1. M6C-type Fe3W3C: Meep, on r²SCAN dense-line contrast of the mask 93.8 %, two-pitch best-focus delta of the mask 7.1 nm
2. Tm3MgIr4 (R-3m): Meep, on r²SCAN dense-line contrast of the mask 93.4 %, two-pitch best-focus delta of the mask 8.0 nm
3. intermetallic Sr2Au9Zn3 (C222): Meep, on r²SCAN+rVV10 dense-line contrast of the mask 96.1 %, two-pitch best-focus delta of the mask 9.9 nm